DFT results

kyawthuite (BiSbO4) (C2/c); HSE06; theoretical band gap 4.30 eV
NaZnCdAlSe3S (P1, No. 1); MACE-MPA-0 (machine-learned potential); G_H 13.92 GPa; E_VRH 37.46 GPa; highest phonon frequency at q = 0 for the cell used in the calculation 390.8 cm^-1; enthalpy of mixing ΔH_mix from the Cm end members NaCd2AlSe3S and NaZn2AlSe3S -2.420 meV atom⁻¹; Poisson's ratio (Voigt–Reuss–Hill average) 0.346; polycrystalline longitudinal elastic wave velocity v_l 3.856 km/s
strontium calcium vanadium oxide SrCa2V2O8 (R-3m, No. 166); r2SCAN; cell volume per atom 13.1 Å³ per atom
lead tin telluride Pb4SnTe5 (I4/mmm, No. 139), (001) face, 16.0 Å thick layer; PBEsol; surface EA 3.87 eV
CuAu-ordered GaAs0.5P0.5 (P-4m2, No. 115), As-on-Ga antisite, under the most favorable growth conditions for the defect; r²SCAN with HSE06 band edges (remark: further charges may be stable); formation energy at the VBM for charge state +2 0.47 eV; formation energy at the VBM for charge state +1 0.87 eV; formation energy at the VBM for charge state 0 1.69 eV
yttrium tantalum nitride YTa2N4 (Cmcm, No. 63); r2SCAN; theoretical band gap 0.00 eV
thallium tin fluoride Tl2SnF6 (P-3m1, No. 164); r2SCAN; pressure coefficient of the band gap dE_g/dP -95.3 meV/GPa; theoretical band gap volume deformation potential 3.13 eV; theoretical dE_g^dir/d ln V 2.81 eV; modulus of hydrostatic compression 32.8 GPa
C14H15ClN4O (P-1, No. 2); r²SCAN+rVV10; 2p orbital population per N atom (occupied states) 3.7; occupied N 2p band center relative to the valence band maximum -4.26 eV; 3p orbital population per Cl atom (occupied states) 5.1; occupied Cl 3p band center relative to the valence band maximum -3.26 eV
Cs2TlWCl6 (Fm-3m); r²SCAN+U+rVV10; E_above_hull 10 meV atom⁻¹; mass density 4.47 g/cm³
Zr-Fe-Al compound Zr4FeAl (P4/mcc, No. 124); r2SCAN; EFG V_zz (Al) 1.17 ×10²¹ V/m²; aluminum electric field gradient (EFG) asymmetry parameter 0.00; modulus of the aluminum nuclear quadrupole coupling e²Qq/h 4.14 MHz; highest ν_NQR(Al) 1.24 MHz
Ba6Au2NS (P21/c, No. 14); r²SCAN+rVV10; modulus of the sulfur nuclear quadrupole coupling e²Qq/h 1.15 MHz; highest ν_NQR(S) 0.609 MHz
Rh2GeSi (Pmn21); r2SCAN; plasma frequency ω_p 2.96 eV; square root of the mean-square Fermi velocity 3.59 ×10⁵ m/s; resistivity–mean free path product (ρλ) 21.7 ×10⁻¹⁶ Ω m²; plasma frequency along the direction where it is lowest 1.52 eV; ω_p,max 4.19 eV; ρλ product along the best axis 11.5 ×10⁻¹⁶ Ω m²
Y2ZnS4 (Fd-3m), electrons; r²SCAN+SOC; S (600 K, doping 1e+18 cm⁻³) -418 μV/K; S (600 K, doping 1e+19 cm⁻³) -227 μV/K; S (600 K, doping 1e+20 cm⁻³) -80 μV/K
Gd(SH)S (P21/m, No. 11); r2SCAN; E_above_hull 0.0 meV atom⁻¹; cohesion energy 4.60 eV/atom; mass density 4.68 g/cm³
Sc-Ir-In compound Sc5Ir6In (Immm, No. 71); r2SCAN; minimum scandium–iridium bond distance d_min 2.75 Å; minimum iridium–indium bond distance d_min 2.81 Å
silver zinc indium telluride AgZn2InTe4 (I-42m, No. 121), Mg dopant on an In site, under the most favorable growth conditions for the defect; r²SCAN+rVV10 with HSE06 band edges; E_form (E_F at midgap) 0.12 eV